Computed values

formula & space group & theory & magnitude of the B quadrupole coupling constant [MHz] & maximum boron nuclear quadrupole resonance (NQR) frequency [MHz] \\
\hline
MgNiRh₂B & P4/mmm, No. 123 & r2SCAN & 0.159 & 0.080 \\